{"compound": "monoclinic ordered Sr0.5Ca0.5Sb2", "space_group": "Pm", "method": "r²SCAN+rVV10", "5s orbital population per Sb atom (occupied states)": 1.8, "DOS-weighted average of E − E_F over occupied Sb 5s states [eV]": -9.56, "5p orbital population per Sb atom (occupied states)": 3.8, "DOS-weighted average of E − E_F over occupied Sb 5p states [eV]": -2.96}
{"compound": "Rb2HgNpBr6", "space_group": "R3", "method": "r²SCAN+U", "E above hull [meV/atom]": 120, "ρ [g cm⁻³]": 3.98}
{"compound": "LaFeGe3", "space_group": "Cmmm", "method": "r2SCAN", "La 5d contribution to N(E_F) in states per eV per La atom": 0.48, "La 4f contribution to N(E_F) in states per eV per La atom": 0.051, "Fe 3d contribution to N(E_F) in states per eV per Fe atom": 0.75, "Ge 4s contribution to N(E_F) in states per eV per Ge atom": 0.018, "Ge 4p contribution to N(E_F) in states per eV per Ge atom": 0.15}
{"compound": "Zr6Co16Si7", "space_group": "Fm-3m", "method": "r2SCAN", "4d orbital population per Zr atom (occupied states)": 3.1, "DOS-weighted average of E − E_F over occupied Zr 4d states [eV]": -2.36, "3d orbital population per Co atom (occupied states)": 7.9, "DOS-weighted average of E − E_F over occupied Co 3d states [eV]": -2.13, "3p orbital population per Si atom (occupied states)": 3.2, "DOS-weighted average of E − E_F over occupied Si 3p states [eV]": -4.17}
{"compound": "Ni2CuB", "space_group": "C2/m", "method": "r2SCAN", "elastic constant C11 [GPa]": 361, "elastic constant C12 [GPa]": 166, "elastic constant C13 [GPa]": 143, "elastic constant C22 [GPa]": 238, "elastic constant C23 [GPa]": 197, "elastic constant C33 [GPa]": 282}
{"compound": "monoclinic diniobium trioxide", "space_group": "C2/c", "method": "HSE06+SOC", "intrinsic Seebeck coefficient at 300 K [μV/K]": 1, "intrinsic Seebeck coefficient at 600 K [μV/K]": -2, "intrinsic Seebeck coefficient at 900 K [μV/K]": -6}
{"compound": "orthorhombic lanthanum bismuth tantalum oxide LaBi2TaO7", "space_group": "Imma", "method": "r2SCAN", "elastic shear modulus [GPa]": 68.7, "Young's modulus of elasticity [GPa]": 178, "Poisson coefficient": 0.30, "ρ [g cm⁻³]": 8.57, "bulk modulus B [GPa]": 138, "universal elastic anisotropy (A_U)": 0.53}
{"compound": "orthorhombic plumbous oxide", "space_group": "Cmce", "method": "r²SCAN+rVV10", "6s orbital population per Pb atom (occupied states)": 1.7, "centre of gravity of the occupied Pb 6s states with respect to the top of the valence band [eV]": -6.02, "6p orbital population per Pb atom (occupied states)": 1.2, "centre of gravity of the occupied Pb 6p states with respect to the top of the valence band [eV]": -2.67, "2p orbital population per O atom (occupied states)": 4.9, "centre of gravity of the occupied O 2p states with respect to the top of the valence band [eV]": -2.30}